Computed values

| formula | symmetry | case | theory | result |
|---|---|---|---|---|
| SrBiFeNbO6 | R3 | -2.25% biaxial strain in the (0001) plane | SevenNet-l3i5 (machine-learned potential) | volume per atom 13.5 Å3/atom |
| orthorhombic AuMg$_{8}$Pd$_{2}$ | Immm | - | r2SCAN meta-GGA | interband ε$_{2}$ at 3 eV 7.8; interband ε$_{2}$ at 5 eV 2.5 |